r2SCAN+rVV10 predicts that the IrO₂ (110)/SrIn₂O₄ (001) interface has a shortest interfacial contact distance of 1.90 Å and an interface dipole potential step ΔV of 1.68 eV.
r2SCAN+rVV10 predicts that the MgAl₂O₄ (100)/AgCl (100) interface has a shortest interfacial contact distance of 2.17 Å.
r2SCAN+rVV10 gives the WSi₂ (001)/KAs (001) interface a shortest interfacial contact distance of 3.23 Å and an interface dipole potential step ΔV of 2.60 eV.
r2SCAN+rVV10 predicts that the cubic C (100)/hexagonal CdS (101̄0) interface has a shortest interfacial contact distance of 1.70 Å.